DFT results

When CFeLi₂NaO₇P [P2₁] is calculated with r2SCAN+U, the nearest neighbours (C–O) is 1.28 Å, the nearest neighbours (P–O) is 1.52 Å, the nearest neighbours (Li–O) is 1.89 Å, the nearest neighbours (Fe–O) is 2.06 Å and the nearest neighbours (Na–O) is 2.31 Å.
We ran r2SCAN+rVV10 on C₈H₁₀KNO₆S [P1̄] and found that its elastic constant (C45) is -0.1 GPa, its elastic constant (C46) is -1.0 GPa and its elastic constant (C56) is 1.1 GPa.
When In₃Se₆Sn [P2₁/m] is calculated with r2SCAN+rVV10, the states at Fermi level with spin-orbit coupling is 0.12 per eV per atom.
We ran DFT-r2SCAN on CsInO₇P₂ [P2₁/c] and found that its strongest infrared line is 1159 cm-1, its strongest infrared line's intensity is 1567 km/mol, its total infrared intensity is 7329 km/mol and its highest polar longitudinal frequency is 1253 cm-1.
We ran DFT-r2SCAN on CaF₆Zr [Cmme] and found that its energy above hull is 18 meV/atom, its cohesive energy is 5.76 eV/atom and its density is 3.98 g/cm³.
When Mg4Zn3 [I4/mmm] is calculated with DFT-r2SCAN, the width of hyperbolic range is 0.00 eV and the mean interband ε2 from 800 to 2500 nm is 56.
We ran DFT-r2SCAN on O₆Pb₂Si [Ibam] and found that its theoretical band gap is 0.8 eV.
We ran HSE06 + spin-orbit coupling on GaP0.5625Sb0.4375/Ge on Ge(110) and found that its hole barrier from the first layer into the second is -0.275 eV, its theoretical first layer's gap is 1.207 eV and its theoretical second layer's gap is 0.716 eV.
We ran DFT-r2SCAN on ordered TaPdAl₀.₅In₀.₅ [P4̄m2] and found that its theoretical band gap is 0.5 eV.
We ran DFT-r2SCAN on Ba₂InPd₂ [C2/c] and found that its unscreened plasma energy of free electrons is 2.08 eV, its least unscreened plasma energy over polarisations is 1.44 eV, its plasmonic quality −ε1/ε2 at 633 nm is 0.35, its sunlight absorbed by an opaque piece is 45 %, its daylight through a 10 nm film is 39 % and its mean interband ε2 from 800 to 2500 nm is 35.
We ran DFT (LDA) on AlGaN₃Sc [P3m1] (+3.6% shear strain between [0001] and [11-20]) and found that its theoretical band gap is 1.1 eV.
We ran DFT-r2SCAN on NZn₂Zr₄ [Fd3̄m] and found that its interband ε2 (3 eV) is 15 and its interband ε2 (5 eV) is 6.8.
When C6H16Cl2P2Sn [P-1] is calculated with DFT-r2SCAN, the r2SCAN gap without the coupling is 3.69 eV.
We ran r2SCAN+rVV10 on C6H5N2O6Rb [P21/c] and found that its energy above hull is 477 meV/atom, its cohesive energy is 4.75 eV/atom and its density is 2.25 g/cm³.
When Ag₂Au₂Ca [I4/mmm] is calculated with DFT-r2SCAN, the resistivity times mean free path along worst axis is 22.1 ×10⁻¹⁶ Ω m².
When MoNbW₂ [F4̄3m] is calculated with DFT-r2SCAN, the mean Bader basin volume (Nb) is 13.7 Å³, the mean Bader basin volume (W) is 17.7 Å³ and the mean Bader basin volume (Mo) is 15.9 Å³.
When a (101)-oriented MoSi2-type PdTi₂ surface [I4/mmm] (14.7 Å film) is calculated with BLYP, the work function is 3.0 eV.
We ran DFT-r2SCAN on Cr₅N₄Ta₃ [P4mm] and found that its states at Fermi level with spin-orbit coupling is 0.27 per eV per atom and its cohesive energy with spin-orbit coupling is 5.68 eV/atom.
We ran r2SCAN with HSE06 band edges on S on F's site in BaMgF4 [Cmc21] (site 4a at 0 0.08 0.55) (remark: further charges may be stable) and found that its zero phonon line (electron capture at charge 0) is 4.77 eV, its relaxation energy (electron capture at charge 0) is 1.30 eV, its mean phonon energy (electron capture at charge 0) is 43 meV, its lower bound on the Huang Rhys factor (electron capture at charge 0) is 30.4 and its emission peak if radiative (electron capture at charge 0) is 3.47 eV.
We ran r2SCAN+rVV10 on R-3m Bi2Se3(0001) on R-3m Ge4As2Te7(0001) and found that its work of separation is 0.33 J/m² and its shortest distance across is 3.74 Å.
When Tl on Si's site in amorphous Si2N2O is calculated with DFT-HSE06 (remark: this method failed its lab check in oxides; a learned potential made the glass), the standard deviation over sites of the transition level above valence band (0/-1) is 0.47 eV and the standard deviation over sites of the transition level above valence band (-1/-2) is 0.57 eV.
When Li2NbO3 [C2/m] is calculated with HSE06 + spin-orbit coupling, the undoped Seebeck coefficient with scattering by density of states (900 K) is -54 μV/K.
We ran r2SCAN+U and HSE06 on AgMn(PO4)2 [C2/m] and found that its electronic permittivity is 4.54, its ionic permittivity is 5.43, its refractive index is 2.13, its birefringence is 0.339, its reflectance below the gap is 0.130 and its electronic polarisability is 17.9 Å³ per formula unit.
When Ba2ScAlTe5 [Cmc21] (at 600 K) is calculated with r2SCAN+rVV10, the lattice thermal conductivity (a) is 1.3 W/(m K), the lattice thermal conductivity (b) is 0.37 W/(m K) and the lattice thermal conductivity (c) is 0.52 W/(m K).
We ran DFT-r2SCAN on Ge₅La₈Pt [I4̄] and found that its energy of formation is -1.0 eV per atom.
We ran r2SCAN+U on F₁₂SrTl₂V₃ [C2/m] and found that its magnetisation is 0.12 T and its spin polarisation at Fermi level is 19 %.
When LiK2AgO2 [I4/mmm] is calculated with PBEsol+D3, the hole mass (harmonic mean over directions) is 1.905 m_e.
When In₂NiS₄ [Imma] (at 300 K) is calculated with DFT-r2SCAN, the lattice thermal conductivity within one 100 nm grain (a) is 3.0 W/(m K), the lattice thermal conductivity within one 100 nm grain (b) is 3.4 W/(m K) and the lattice thermal conductivity within one 100 nm grain (c) is 3.1 W/(m K).
We ran DFT-r2SCAN on ordered Hf₀.₂₅Zr₀.₇₅ [Pmm2] and found that its field gradient Vzz (Hf) is 9.58 ×10²¹ V/m², its field gradient's asymmetry (Hf) is 0.15, its quadrupole coupling size (Hf) is 780 MHz and its highest NQR line (Hf) is 167 MHz.
We ran r2SCAN+rVV10 on Ga₂La₆NO [Fm3̄m] and found that its absorption of a small sphere in water (400 to 700 nm) is 24 μm²/μm³ and its absorption of a small sphere in water (700 to 1350 nm) is 4.1 μm²/μm³.
We ran r2SCAN+rVV10 on BiIIn₂Se₄ [Pnma] (at 300 K) and found that its lattice thermal conductivity is 0.67 W/(m K), its isotopically pure lattice thermal conductivity is 0.67 W/(m K), its lattice thermal conductivity in 100 nm grains is 0.57 W/(m K), its lattice thermal diffusivity is 0.49 mm²/s, its isochoric heat capacity is 1.36 MJ/(m³ K) and its heat capacity weighted anharmonic linewidth percent of frequency is 4.3.
We ran r2SCAN+rVV10 on AgI₆KSn₂ [R3] and found that its mean Bader basin volume (K) is 22.2 Å³, its mean Bader basin volume (Ag) is 21.3 Å³, its mean Bader basin volume (Sn) is 25.8 Å³ and its mean Bader basin volume (I) is 49.9 Å³.